Simulation summary

| compound | space group | system | theory | remark | result | observed |
|---|---|---|---|---|---|---|
| Heusler Co2FeGe (110) | - | - | the study of adsorption in BEEF-vdW (on RPBE's structures) | - | σ_BEEF-vdW(ΔE_ads(H)) 0.07 eV; σ(E_ads) of CH3 from the BEEF-vdW ensemble 0.13 eV; BEEF-vdW ensemble uncertainty in the adsorption energy difference between H and CH3 0.07 eV | - |
| BaMn2V2O8 | I41/acd, No. 142 | - | r2SCAN+U | - | Mn NQCC (absolute value) 11.8 MHz; max. NQR freq. (Mn) 3.24 MHz; EFG tensor eigenvalue V_zz for V -1.20 ×10²¹ V/m²; EFG asymmetry parameter η at the V site 0.95; V NQCC (absolute value) 1.51 MHz; max. NQR freq. (V) 0.293 MHz | - |
| high-temperature Ru2Ge3 | - | - | r²SCAN | - | number of electrons in occupied 4d states per Ru atom 7.5; band center ε_4d − E_VBM of occupied Ru states -2.86 eV; number of electrons in occupied 4s states per Ge atom 1.4; band center ε_4s − E_VBM of occupied Ge states -8.97 eV; number of electrons in occupied 4p states per Ge atom 2.5; band center ε_4p − E_VBM of occupied Ge states -4.05 eV | - |
| Y3IrCu2Al3 | P-62m, No. 189 | - | r²SCAN | - | EFG tensor eigenvalue V_zz for Y -2.27 ×10²¹ V/m²; EFG asymmetry parameter η at the Y site 0.15; EFG tensor eigenvalue V_zz for Cu 2.94 ×10²¹ V/m²; EFG asymmetry parameter η at the Cu site 0.00; Cu NQCC (absolute value) 15.6 MHz; max. NQR freq. (Cu) 7.82 MHz | - |
| rhombohedral yttrium oxyfluoride | R-3m, No. 166 | - | r²SCAN | - | high-frequency dielectric constant ε_∞ 3.24; ε_ionic 9.04; refractive index n 1.80; optical birefringence 0.064; R (below E_g) 0.081; optical polarizability 4.01 Å³ per formula unit | YOF (orthorhombic): refractive index 1.76 (at 589 nm) |
| Ba3(BO3)As | P63/mmc | - | r²SCAN | - | elastic shear modulus 30 GPa; elastic modulus 74 GPa | - |
| silver thiogallate (AgGaS2) | P3m1, No. 156 | uniaxial [11-20] strain of +3% | DFT-LDA | - | E_strain 3.529 meV per atom; applied uniaxial stress (σ > 0 for tension) 1.994 GPa | - |
| HgTl2Pb2 | I4/mmm, No. 139 | - | r²SCAN | - | average Hg Bader charge -0.22 e; average Tl Bader charge 0.13 e; average Pb Bader charge -0.02 e | - |
| GaAlSe3 | Cc | pair: Al Ga | a learned potential | - | energy cost of the most favorable two-atom site exchange from a machine learning interatomic potential, in cells relaxed by that potential and not by DFT -0.01 eV; MLIP energy of the most stable alternative ordering relative to the crystal (smallest cells, or any cell if clearly below the crystal, relaxed with the MLIP but not DFT) -1 meV per atom | - |
| C2H9NO6P2 | P-1, No. 2 | - | HSE | - | computed energy gap 7.53 eV | - |
| Hf2TiZn3 | P4/mmm, No. 123 | - | r²SCAN | - | unscreened free-carrier plasma energy ħω_p 2.20 eV; minimum unscreened plasma energy over polarizations 2.08 eV; lowest plasmon energy ħω_pl 15.87 eV; opaque-surface solar absorptance α_sol 44 %; visible light transmittance of a 10 nm film 21 %; width of the hyperbolic region 0.00 eV | - |
| La4YN5 | I4, No. 79 | - | r2SCAN + SOC | The undoped crystal's own electrons and holes change the coefficient by 10 μV/K or more up to 10¹⁹ per cm³ at 600 K and up to 10²⁰ at 900 K, and the second set's often at heavier doping and lower temperature too. Those values, of which some even have their sign reversed, hang on the gap, and on giving electrons and holes the same relaxation time. r2SCAN usually makes a gap too narrow. HSE06 gives these bands a gap of 0.92 eV | 300 K conductivity-to-relaxation-time ratio (undoped) 0.00032 ×10¹⁸ per Ω m s; 600 K conductivity-to-relaxation-time ratio (undoped) 0.090 ×10¹⁸ per Ω m s; 900 K conductivity-to-relaxation-time ratio (undoped) 0.74 ×10¹⁸ per Ω m s | - |